Calculated properties

C10H12N2 (space group P21/c, No. 14), pressure: 2 GPa by r2SCAN+D3(BJ) -> longest H–neighbour distance in the first coordination sphere 1.094 Å, volume change -10.59 %